Calculated properties

Formula & Symmetry & Method & Remark & Result \\
\hline
Ba2Pt2BCl2 & I4/mmm, tetragonal & r2SCAN+rVV10 & - & unit cell volume 331.8 Å³; number of formula units Z 2; volume per atom 23.70 Å³ \\
Co3Al2Si & P4/mmm, tetragonal & MACE-MPA-0 (machine-learned potential) & - & unit cell volume 67.07 Å³; number of atoms in the cell 6; volume per atom 11.18 Å³ \\
BaSrPbGe & C2, monoclinic & PET-OMAD-S (machine-learned potential) & - & unit cell volume 272.9 Å³; number of formula units Z 2 \\
Sr4LaZn5 & P4/mmm, tetragonal & r²SCAN & - & unit cell volume 286.8 Å³; number of atoms in the cell 10 \\
V2FeNi6 & C2/m, monoclinic & r²SCAN & - & unit cell volume (Z = 2) 198.9 Å³; volume per atom 11.05 Å³ \\
Cu2BeSiTe4 & I-4, tetragonal & r²SCAN & - & unit cell volume 400.5 Å³; number of atoms in the cell 16; volume per atom 25.03 Å³ \\
InAl2NAs2 & I-4m2, tetragonal & SCAN+rVV10 & - & unit cell volume (Z = 2) 226.5 Å³; volume per atom 18.87 Å³ \\
CuAl8 & I4/mmm, tetragonal & PET-OMat-S (machine-learned potential) & - & unit cell volume 284.3 Å³; number of formula units Z 2 \\
Cu2BC4NI2 & C2, monoclinic & r2SCAN+rVV10 & - & unit cell volume 336.8 Å³; number of atoms in the cell 20 \\
CoNi3Se4 & P-43m, cubic & GGA-PBEsol & - & unit cell volume 141.7 Å³; number of formula units Z 1; volume per atom 17.71 Å³ \\
Ag2PdGeO4 & I-4m2, tetragonal & AM05 & - & unit cell volume (16 atoms) 193.4 Å³ \\
Y4Ga5Ge2 & P2/m & r²SCAN & - & unit cell volume (11 atoms) 236.2 Å³; volume per atom 21.47 Å³ \\
BaWSe3 & Pm-3m, cubic & AM05 & - & unit cell volume (Z = 1) 123.9 Å³ \\
AmRu2P2 & I4/mmm, tetragonal & r²SCAN & - & unit cell volume (10 atoms) 169.7 Å³ \\
MgZnSn2Sb4 & I-4, tetragonal & SG4 & - & unit cell volume 1560 Å³; number of formula units Z 6 \\
Tl2AuCoF6 & P-1, triclinic & PBE+U & - & unit cell volume 172.6 Å³; number of formula units Z 1; volume per atom 17.26 Å³ \\
Cs2SnBr4Cl2 & I4/mmm, tetragonal & PET-OMat-S (machine-learned potential) & - & unit cell volume (18 atoms) 687.7 Å³ \\
AuS & P2_1/c, monoclinic & DFT-LDA & doubtful: it relaxed to a cell whose proportions differ from the given one's by over 8% & unit cell volume (Z = 4) 147.9 Å³ \\
Cu2ZnPbS4 & I-4 & DFT-LDA & - & unit cell volume 313.8 Å³; number of formula units Z 2 \\
ordered Hg0.2Zn0.8S0.2Se0.8 & R3m, rhombohedral & Stillinger-Weber (force field) & - & unit cell volume (hexagonal axes) 695.5 Å³; number of atoms in the cell 30; volume per atom 23.18 Å³ \\
MoGaB & I4_1/amd, tetragonal & r²SCAN & - & unit cell volume 278.4 Å³; number of atoms in the cell 24 \\
KHg2F5 & Immm, orthorhombic & vdW-DF-cx & - & unit cell volume 248.2 Å³; number of atoms in the cell 16 \\
CuAgCdSnSSe3 & P1, triclinic & HSE & - & unit cell volume (Z = 1) 204.4 Å³ \\
In2Ta3S6 & P321 & r²SCAN & - & unit cell volume 247.3 Å³; number of formula units Z 1 \\
MgZr2O5 & Pnma, orthorhombic & r2SCAN+rVV10 & - & unit cell volume 369.9 Å³; number of atoms in the cell 32; volume per atom 11.56 Å³ \\
Ir2RhSe8 & P-1, triclinic & GGA-PBEsol & - & unit cell volume (Z = 1) 210.7 Å³; volume per atom 19.16 Å³ \\
Pd2Au2AgCu2 & C2/m, monoclinic & r2SCAN+SOC & - & unit cell volume (Z = 2) 209.7 Å³; volume per atom 14.98 Å³ \\
YSc & Cm, monoclinic & r²SCAN & - & unit cell volume 349.2 Å³; number of formula units Z 6 \\
Ag2Te3S & P2_1/c, monoclinic & HSE & - & unit cell volume 768.2 Å³; number of formula units Z 4 \\
marcasite FeTe2 & - & LAK & - & unit cell volume 166.7 Å³; number of formula units Z 2 \\
Hf8C4N3 & C2/m & r²SCAN & - & unit cell volume 385.8 Å³; number of formula units Z 2; volume per atom 12.86 Å³ \\
Ge2SeS & P21/m & HSE06+D3 & - & unit cell volume 178.6 Å³; number of formula units Z 2; volume per atom 22.32 Å³ \\